First-principles data

Crystal; Space group; Functional; Remark; Result; measured
Pt3Co2; #12; GGA-PBEsol; -; "density 17.39 g/cm³; ⟨dNN⟩ 2.614 angstrom; length of lattice vector a 8.422 angstrom; b 3.771 angstrom; c lattice constant 5.930 angstrom; lattice parameter β (conventional cell) 134.5 deg"; -
BiTlNi3S2; #166; r²SCAN; -; "density 8.85 g/cm³; formation energy with respect to competing phases 15 meV per atom; atomization energy per atom 3.78 eV/atom; N(EF) 0.50 per eV per atom"; -
Tc2MoGe; #225; r²SCAN; -; "density 10.50 g/cm³; formation energy with respect to competing phases 21 meV per atom; atomization energy per atom 5.60 eV/atom; N(EF) 0.48 per eV per atom"; -
amorphous Si-La-O-N (cation ratio Si:La = 66:34, N/(N+O) = 0.15); -; r²SCAN+rVV10; a learned potential made the glass; density 4.11 g/cm³; -
AlHf3N; #63; r²SCAN+rVV10; -; "density 11.61 g/cm³; formation energy with respect to competing phases -34 meV per atom; atomization energy per atom 6.80 eV/atom; N(EF) 0.46 per eV per atom"; AlHf3N (phase not stated): density 11.2 g/cm³ (ceramic)
Sn3UPm; #59; r²SCAN; -; "density 8.81 g/cm³; formation energy with respect to competing phases 8 meV per atom; N(EF) 0.55 per eV per atom"; -
AuUSb2; #129; r²SCAN; -; density 11.4 g/cm³; -
GaAg3Cs2Te4; #72; r²SCAN+rVV10; -; "density 6.06 g/cm³; formation energy with respect to competing phases -2 meV per atom; atomization energy per atom 3.06 eV/atom"; -
BiSr5S2F9; #99; r²SCAN+rVV10; -; "density 4.84 g/cm³; formation energy with respect to competing phases 37 meV per atom; atomization energy per atom 5.12 eV/atom"; -
Zn16Cu7Hf6; #225; r²SCAN; -; "density 10.04 g/cm³; formation energy with respect to competing phases -19 meV per atom; atomization energy per atom 3.31 eV/atom; N(EF) 0.46 per eV per atom"; -
Co2BPSe6; P1; r²SCAN+rVV10; -; "density 5.84 g/cm³; formation energy with respect to competing phases 157 meV per atom; atomization energy per atom 3.76 eV/atom; N(EF) 0.51 per eV per atom"; -
Co4Fe3; #139; r²SCAN; -; "density 8.45 g/cm³; formation energy with respect to competing phases -1 meV per atom; atomization energy per atom 4.89 eV/atom; N(EF) 0.37 per eV per atom"; -
Be2CON2; #31; r²SCAN; -; "density 2.84 g/cm³; formation energy with respect to competing phases 22 meV per atom; atomization energy per atom 5.97 eV/atom"; -
AgBa6O2; #15; r²SCAN+rVV10; -; density 3.98 g/cm³; -
TiMnFe4; P3m1; r²SCAN; -; "density 7.05 g/cm³; formation energy with respect to competing phases 101 meV per atom; atomization energy per atom 4.45 eV/atom; N(EF) 0.84 per eV per atom"; -
strontium zirconium selenide; #62; r²SCAN; -; "density 5.26 g/cm³; formation energy with respect to competing phases 12 meV per atom; atomization energy per atom 4.90 eV/atom"; -
Sn3SrSe4; #221; r²SCAN; -; "density 5.58 g/cm³; atomization energy per atom 3.61 eV/atom; N(EF) 0.005 per eV per atom"; -
TaGeAs; #107; r²SCAN; -; "density 11.15 g/cm³; ⟨dNN⟩ 2.734 angstrom; length of lattice vector a 3.396 angstrom; c lattice constant 8.482 angstrom; mean distance d_avg of the 10 nearest atoms from the Ta site 2.785 angstrom"; -
amorphous Mg-Si-O-N (cation ratio Mg:Si = 59:41, N/(N+O) = 0.1); -; a learned potential; -; "density 2.786 g/cm³; atomic number density 83.513 atoms/nm³; average cation coordination 4.498"; -
SrTeI6; R-3; r²SCAN; -; "density 4.58 g/cm³; formation energy with respect to competing phases 68 meV per atom; atomization energy per atom 2.21 eV/atom"; -
amorphous Ge–As–Te–Se (37 at.% Ge, 14 at.% As, 29 at.% Te and 20 at.% Se); -; r²SCAN+rVV10; a learned potential made the glass; "density 5.071 g/cm³; Young modulus 26.341 GPa; mean coordination number ⟨r⟩ 2.863; bond length averaged over all bonds 2.551 angstrom; ΔE_form -0.011 eV/atom"; -
amorphous Si13Ga8Se50.6Te28.4; -; a learned potential; -; "density 4.357 g/cm³; atomic number density 30.708 atoms/nm³; average coordination 2.488"; -
MgNaB4; #191; r²SCAN; -; "density 2.39 g/cm³; formation energy with respect to competing phases 162 meV per atom; atomization energy per atom 4.58 eV/atom; N(EF) 0.23 per eV per atom"; -
amorphous HfZrAlOx (Hf:Zr:Al = 80:11:9); -; r²SCAN+rVV10; a learned potential made the glass; "density 8.696 g/cm³; Young modulus 155.504 GPa; average cation CN 6.361; bond length averaged over all bonds 2.092 angstrom; ΔE_form -3.686 eV/atom"; -